Computed values

## YbIr2Si2 [I4/mmm, #139]
r2SCAN results
unit cell volume (10 atoms): 163.4 Å³

## ordered Cs0.25K0.25Rb0.5MgP [I4mm, #107]
HSE06 results
cell volume (24 atoms): 651.4 Å³
volume per atom: 27.14 Å³

## Ba2EuCu6Al3 [C2/m, #12]
HSE06 results
cell volume V: 546.0 Å³
number of formula units Z: 2

## Ti4N2AsSb [P-6m2, #187]
r2SCAN results
unit cell volume: 109.3 Å³
number of formula units Z: 1

## cubic SrZrO3
PET-MAD-S 1.6+D3(BJ) (machine-learned potential) results
cell volume (Z = 1): 70.54 Å³

## RbNa5I6 [C2/m, #12]
r2SCAN+rVV10 results
volume of the unit cell: 850.1 Å³
number of formula units Z: 2

## Zr2FeRh [P4/mmm, #123]
r2SCAN results
unit cell volume: 68.08 Å³
number of atoms in the cell: 4

## Hf2NbPd [P4/mmm, #123]
r2SCAN results
volume of the conventional unit cell: 75.36 Å³
number of atoms in the cell: 4
volume per atom: 18.84 Å³

## Na2CeCrSe4 [P2/m]
r2SCAN results
unit cell volume (8 atoms): 195.0 Å³

## Zn2PbTe4 [Fmm2, #42]
PET-OMAD-S (machine-learned potential) results
volume of the unit cell: 863.5 Å³
number of formula units Z: 4

## Rb2PdAgF6 [I4/mmm, #139]
r2SCAN results
unit cell volume: 328.4 Å³
number of atoms in the cell: 20

## 2H-NbSe2 [P63/mmc, #194]
r2SCAN+rVV10 results
conventional cell volume: 134.0 Å³
number of formula units Z: 2

## LuScV2O8 [I-4m2, #119]
r2SCAN results
volume of the conventional unit cell (24 atoms): 293.8 Å³

## W2B [I4/mcm]
OFR2 results
unit-cell volume (12 atoms): 146.4 Å³

## BeHg4Te5 [I-4, #82]
PBEsol results
unit cell volume: 628.4 Å³
number of atoms in the cell: 20

## Ca2LaPt3 [Cmmm, #65]
r2SCAN results
unit cell volume (Z = 4): 530.6 Å³
volume per atom: 22.11 Å³

## BaSiF6 [R-3, #148]
r2SCAN results
cell volume V (hexagonal axes, 24 atoms): 311.5 Å³

## NbMo2O8F [P21/m, #11]
r2SCAN+rVV10 results
unit cell volume: 298.3 Å³
number of formula units Z: 2
volume per atom: 12.43 Å³

## In4(P2S6)3 [P21/c, #14]
PBEsol results
conventional cell volume (56 atoms): 1272 Å³

## ZrNbCGe [P-3m1, #164]
r2SCAN+D3(BJ)-ATM results
cell volume: 122.4 Å³
number of atoms in the cell: 8

## CaMgPt2 [Fm-3m, #225]
r2SCAN results
conventional cell volume: 290.7 Å³
number of formula units Z: 4

## LiAsSe2 [P4/mmm, #123]
r2SCAN results
unit cell volume (4 atoms): 78.56 Å³

## LaCrO3 [R-3, #148]
PBE results
cell volume V (hexagonal axes, Z = 6): 402.6 Å³

## cubic TiS2 [Fd-3m, #227]
GFN1-xTB (tight binding) results
cell volume V (Z = 16): 901.3 Å³